Simulation summary

Compound & Space group & System & Method & Remark & Result \\
\hline
CaLa₂Zn & P4/mmm, #123 & - & r²SCAN & - & distance to the convex hull 43 meV atom⁻¹; cohesive energy per atom 2.99 eV atom⁻¹; density of states at the Fermi level 1.03 per eV per atom; Sommerfeld constant without mass enhancement 9.72 mJ/(mol K²); theoretical density 4.68 g cm⁻³ \\
Hf3NiRh2Ga2Al & Amm2 & - & r²SCAN & - & distance to the convex hull 22 meV atom⁻¹; cohesive energy per atom 5.70 eV atom⁻¹; density of states at the Fermi level 0.53 per eV per atom; Sommerfeld constant without mass enhancement 11.34 mJ/(mol K²); theoretical density 11.02 g cm⁻³; spin-orbit-corrected formation energy per atom -0.824 eV atom⁻¹ \\
Ba₂YTi₃O₈ & P4/mmm, #123 & - & r2SCAN+U & - & distance to the convex hull 39 meV atom⁻¹; density of states at the Fermi level 0.23 per eV per atom; Sommerfeld constant without mass enhancement 7.4 mJ/(mol K²); theoretical density 5.81 g cm⁻³ \\
Sc₆PSe₅ & C2/m, #12 & - & r²SCAN & - & distance to the convex hull 0.0 meV atom⁻¹; cohesive energy per atom 5.20 eV atom⁻¹; density of states at the Fermi level 0.48 per eV per atom; Sommerfeld constant without mass enhancement 13.4 mJ/(mol K²); theoretical density 4.75 g cm⁻³ \\
amorphous Sb12In11Te77 & - & - & r2SCAN+rVV10 & a learned potential made the glass & vibrational entropy S_vib at 300 K 6.11 k_B per atom; E_ZPE 16.6 meV atom⁻¹ \\
ZrTi₄Cu & P4/mmm, #123 & - & r²SCAN & - & distance to the convex hull 57 meV atom⁻¹; cohesive energy per atom 4.72 eV atom⁻¹; density of states at the Fermi level 0.87 per eV per atom; Sommerfeld constant without mass enhancement 12.30 mJ/(mol K²); theoretical density 5.56 g cm⁻³ \\
Ni₂Ga₂Al & P3̄m1, #164 & +0.5% (0001) biaxial strain & PBEsol+DMFT & - & γ 3.640 mJ/(mol K²) \\
TaGaCo₂ & I4/mmm, #139 & - & PBEsol+DMFT & - & γ 21.296 mJ/(mol K²) \\